Computed values

We ran r2SCAN on Ti3B4H [R-3m] (remark: the magnetic order is undecided) and found that its largest atomic moment is 0.06 μB, its magnetisation is 0.04 T, its size of the spin polarisation at Fermi level is 38 % and its lead of parallel spins over the best other order is 0.0 meV per magnetic atom.